Calculated properties

NdRuGe (P4/nmm) | r²SCAN | V/N: 21 Å³/atom
RbCu(SeO₄)₂ (C2/m) | r2SCAN shifted to the HSE06 gap | refractive index in the long-wavelength limit: 1.98 | clamped-ion dielectric permittivity ε(∞): 3.91 | refractive index at a wavelength of 589 nm: 2.26 | Δn(λ → ∞): 0.421 | birefringence Δn at 589 nm: 0.788 | optical absorption edge at 1 μm⁻¹ (direct transitions only): 2.30 eV
Bi₂Sn₂Se₅ (P-3m1), negative charge carriers (e⁻) | HSE06+SOC | max. power factor/τ (Seebeck magnitude ≥ 100 μV/K, T = 300 K): 1.6 ×10¹⁰ W/(m K² s) | max. power factor/τ (Seebeck magnitude ≥ 100 μV/K, T = 600 K): 6.1 ×10¹⁰ W/(m K² s) | max. power factor/τ (Seebeck magnitude ≥ 100 μV/K, T = 900 K): 10 ×10¹⁰ W/(m K² s)
Cu₂Mg₀.₇₅Mn₀.₂₅SiSe₄ (Pmn2₁), randomly substituted solid solution | r²SCAN | mixing enthalpy: 0.1 meV/atom | regular solution parameter Ω: 0.006 eV per shared site | total spin moment per atom: 0.00 μB per atom | crystal density: 4.77 g cm⁻³ | volume in excess of the Vegard's law prediction: 0.0 %
Cs6Sr2Si2S8IBr (P21) | r²SCAN | net spin moment: 0.0 μB per atom
orthorhombic FeSi₂(001) surface, terminated by Fe over 2 Si, from the bulk band edges | r²SCAN | E_vac − E_VBM: 5.0 eV; vs experiment: FeSi2 (β, Cmce): surface ionisation energy = 4.71 eV (n-type film, epitaxial on Si(111), photoelectron threshold)
Cmcm Gd3NbO7(100) on F-43m InAs(110) | r2SCAN+rVV10 | W_sep: 1.03 J/m² | shortest interatomic distance across the interface: 2.06 Å
C₉H₅N₃ (P2₁/c), C vacancy defect, position 4e, fractional coordinates 0.17, 0.23, 0.48, with the crystal's decomposition phases as atomic reservoirs | r2SCAN+rVV10 with HSE06 band edges | E_form (E_F at midgap): 0.14 eV
Ca₂PdPt₄Ga₃ (P-4m2) | r²SCAN | optical reflectivity R at 450 nm: 51 % | optical reflectivity R at 550 nm: 54 % | optical reflectivity R at 633 nm: 58 % | optical reflectivity R at 650 nm: 59 %
Mg₂Be₂SSe₃ (P3m1) | GGA-PBEsol | lowest q = 0 optical phonon frequency ν_opt (minus sign if imaginary): 33.75 cm^-1 | average ε_∞: 5.307 | isotropically averaged refractive index n(λ → ∞): 2.304 | refractive index difference n_e − n_o: 0.002
YZrTiNi9 (R3m) | r²SCAN | V/N: 13 Å³/atom
Y₃Pt₂Sn₃ (Cmcm) | r²SCAN | number of 5p electrons per tin atom in filled states: 3.0 | E_F-referenced center of mass of the occupied Sn 5p partial DOS: -3.03 eV
HfZrSi₂O₈ (I-4m2) | r²SCAN | maximum phonon frequency: 1113 cm^-1 | highest LO phonon frequency at Γ: 1105 cm^-1 | average phonon frequency ⟨ω⟩: 476 cm^-1 | Debye temperature θ_D from the average phonon frequency: 912 K | largest phonon band gap: 194 cm^-1 | zero-point energy (ZPE): 88.5 meV/atom
Mn₂Ga₂Sn(0001) surface (P-3m1), thickness t = 5.0 Å | PBEsol+SOC | net spin moment: 1.4 μB per atom
film of cubic TiN(100) on rhombohedral RbHoSe₂(10-14), coincidence cell 2 | r2SCAN+rVV10 (remark: this method failed a lab check: work of separation) | W_sep: 0.757 J/m²
LiLa5Si4ON10 (P1) | r²SCAN | B/G ratio: 1.86 | longitudinal elastic wave velocity (v_l): 6.63 km s⁻¹ | shear-wave speed c_s: 3.71 km s⁻¹ | mean sound velocity v_m: 4.13 km s⁻¹ | Debye temperature (Θ_D): 514 K | minimum lattice thermal conductivity: 1.4 W/mK
YAu₃ (Pmmn) | r²SCAN | hyperbolic spectral bandwidth Δ(ħω): 0.00 eV | mean imaginary part of the interband dielectric function from 800 to 2500 nm: 45
MgH10As4O16 (P-1) | r2SCAN+rVV10 | Bader volume averaged over Mg sites: 4.7 Å3 | Bader volume averaged over H sites: 1.5 Å3 | Bader volume averaged over As sites: 7.7 Å3 | Bader volume averaged over O sites: 16.6 Å3
BaAgSeF (P4/nmm) | r²SCAN | wavenumber of the most intense infrared band: 201 cm^-1 | absolute infrared intensity of the most intense band: 291 km/mol | total IR intensity: 918 km/mol | maximum polar LO phonon wavenumber: 338 cm^-1
SrAuGa (Imm2) | r²SCAN | electric field gradient V_zz at Ga: 0.91 ×10²¹ V/m² | electric field gradient asymmetry η at the gallium nucleus: 0.06 | magnitude of the Ga quadrupole coupling constant: 3.75 MHz | maximum gallium nuclear quadrupole resonance (NQR) frequency: 1.88 MHz
Mo2O3 (R-3c) | r2SCAN+U | Δa/a (%) per 1% ΔV/V: 0.42 | percentage lattice strain Δc/c at 1% volume dilatation: 0.15
AgMg₂GaS₄ (I-42m) | r²SCAN | square root of the c-axis mean-square displacement (MSD) of S at 298 K: 0.110 Å | square root of the mean-square displacement (MSD) of S along an axis normal to c at 298 K: 0.105 Å
La3BeVS7 (P63) | r²SCAN | Bader partial charge averaged over La sites: 1.95 e | Bader partial charge averaged over Be sites: 1.68 e | Bader partial charge averaged over V sites: 1.49 e | Bader partial charge averaged over S sites: -1.29 e
NbTa₅C₆ (P-3m1) | PBEsol+DMFT | largest lasting magnetic moment of any d shell in the paramagnetic regime: 0.082 μ_B | maximum short-time (τ = 0) d-shell moment: 1.657 μ_B | quasiparticle mass enhancement factor m*/m_b: 1.012
KZn4P3 (R-3m), Li on Zn's site, site 6c at 0 0 0.2, in the growth that favours it most | r2SCAN with HSE06 band edges | E_form (E_F at midgap): -0.18 eV
Ba₅Mg₁₈Si₁₃ (P-62m) | r²SCAN | shear modulus: 40.6 GPa | Young's modulus E: 97.1 GPa | Poisson's coefficient ν: 0.20 | crystal density: 3.02 g cm⁻³ | bulk modulus (K): 53.1 GPa | universal elastic anisotropy index: 0.00
Mo₂Mn₄Al₃C₃ (C2/c) | r²SCAN | product of resistivity and electron mean free path along the least favourable axis: 30.7 ×10⁻¹⁶ Ω m² | spin polarisation of the current: 1 %
CuZnGaSe₃ (Cm), hole-type charge carriers | r2SCAN+SOC (remark: The undoped crystal's own electrons and holes change the coefficient by 10 μV/K or more up to 10¹⁸ per cm³ at 600 K and up to 10¹⁹ at 900 K, and the second set's often at heavier doping and lower temperature too. Those values, of which some even have their sign reversed, hang on the gap, and on giving electrons and holes the same relaxation time. r2SCAN usually makes a gap too narrow. HSE06 gives these bands a gap of 1.17 eV) | S at carrier concentration 1e+18 cm⁻³ and T = 600 K: 238 μV/K | S at carrier concentration 1e+19 cm⁻³ and T = 600 K: 420 μV/K | S at carrier concentration 1e+20 cm⁻³ and T = 600 K: 232 μV/K | S at carrier concentration 1e+21 cm⁻³ and T = 600 K: 65 μV/K
Rb₄Fe₂O₅(10-1) surface (C2/c), terminated by Rb over half a layer of O and Rb₂Fe₂O₃, from the bulk band edges | HSE | E_vac − E_VBM: 4.0 eV
RbGeVBr6 (P312) | r2SCAN+U+rVV10 | hole effective mass in the ab plane: 2.7 mₑ | effective mass of holes in the c direction: 17 mₑ
BaCa₂LaTe₄ (P2/m) | r2SCAN+rVV10 (remark: metallic, and in good metals electrons carry most of the heat) | B/G ratio: 1.75 | longitudinal elastic wave velocity (v_l): 3.82 km s⁻¹ | shear-wave speed c_s: 2.17 km s⁻¹ | mean sound velocity v_m: 2.42 km s⁻¹ | Debye temperature (Θ_D): 221 K | minimum lattice thermal conductivity: 0.43 W/mK
CuCd2GaTe4 (I-42m) | Boltzmann equation in r2SCAN+rVV10 | ratio of maximum to minimum directional lattice thermal conductivity at 300 K from the Boltzmann transport equation with the r2SCAN functional: 1.19 | lowest directional κ_L at 300 K (r2SCAN, phonon BTE): 3.80 W/mK | mean phonon Γ/ω (r2SCAN+vdW, 300 K): 1.8 % | r2SCAN BTE lattice thermal conductivity at 300 K, averaged over x, y and z: 4.29 W/mK